Simulation summary

NbPtZn [P6_3/mmc, #194]; r2SCAN; width of the hyperbolic region 0.00 eV; average imaginary part of the interband relative permittivity (800–2500 nm) 33
SrAg2Zn3 [P6/mmm, #191]; r2SCAN; width of the hyperbolic region 0.00 eV; average imaginary part of the interband relative permittivity (800–2500 nm) 28